Computed values

N-type carriers in C6H8AgIN2 (space group P-1, #2) was studied in r2SCAN+SOC, where its peak thermoelectric power factor per relaxation time at 300 K equals 6.5 ×10¹⁰ W/(m K² s), its peak thermoelectric power factor per relaxation time at 600 K equals 10 ×10¹⁰ W/(m K² s) and its peak thermoelectric power factor per relaxation time at 900 K equals 11 ×10¹⁰ W/(m K² s).
Within HSE06+SOC, n-type carriers in Ag2PbGeS4 (space group Ama2, #40) is found to have a peak thermoelectric power factor per relaxation time at 300 K of 10 ×10¹⁰ W/(m K² s), a peak thermoelectric power factor per relaxation time at 600 K of 22 ×10¹⁰ W/(m K² s) and a peak thermoelectric power factor per relaxation time at 900 K of 32 ×10¹⁰ W/(m K² s).
Within r2SCAN+SOC, hole transport in LiInSiO4 (space group Pnma, #62) is found to have a peak thermoelectric power factor per relaxation time at 300 K of 17 ×10¹⁰ W/(m K² s), a peak thermoelectric power factor per relaxation time at 600 K of 23 ×10¹⁰ W/(m K² s) and a peak thermoelectric power factor per relaxation time at 900 K of 25 ×10¹⁰ W/(m K² s).
N-type carriers in davanite (K2TiSi6O15) was studied in r2SCAN+SOC (remark: The electrons are so heavy that they may hop rather than move in bands, which the calculation assumes), where its peak thermoelectric power factor per relaxation time at 300 K equals 1.2 ×10¹⁰ W/(m K² s), its peak thermoelectric power factor per relaxation time at 600 K equals 0.95 ×10¹⁰ W/(m K² s) and its peak thermoelectric power factor per relaxation time at 900 K equals 0.84 ×10¹⁰ W/(m K² s).
N-type carriers in Ta2PdSe2S4 (space group C2/m, #12) was studied in r2SCAN+SOC (remark: The undoped crystal's own electrons and holes change the coefficient by 10 μV/K or more up to 10²¹ per cm³ at 300 K, up to 10²¹ at 600 K and up to 10²¹ at 900 K, and the second set's often at heavier doping and lower temperature too. Those values hang on the overlap, and on giving electrons and holes the same relaxation time. r2SCAN can close a real gap. HSE06 gives these bands no gap), where its peak thermoelectric power factor per relaxation time at 300 K equals 2.7 ×10¹⁰ W/(m K² s), its peak thermoelectric power factor per relaxation time at 600 K equals 3.4 ×10¹⁰ W/(m K² s) and its peak thermoelectric power factor per relaxation time at 900 K equals 3.5 ×10¹⁰ W/(m K² s).
N-type carriers in MgAgAs-type YAuPb was studied in HSE06+SOC, where its peak thermoelectric power factor per relaxation time at 300 K equals 10 ×10¹⁰ W/(m K² s), its peak thermoelectric power factor per relaxation time at 600 K equals 33 ×10¹⁰ W/(m K² s) and its peak thermoelectric power factor per relaxation time at 900 K equals 65 ×10¹⁰ W/(m K² s).
Within HSE06+SOC, hole transport in Ca3Ga2P4 (space group C2/c, #15) is found to have a largest ratio of power factor to scattering time at 900 K with a thermopower of at least 100 μV/K in magnitude of 13 ×10¹⁰ W/(m K² s).
Within HSE06+SOC, hole transport in NaCl-type SrTe is found to have a peak thermoelectric power factor per relaxation time at 300 K of 5.3 ×10¹⁰ W/(m K² s), a peak thermoelectric power factor per relaxation time at 600 K of 14 ×10¹⁰ W/(m K² s) and a peak thermoelectric power factor per relaxation time at 900 K of 25 ×10¹⁰ W/(m K² s).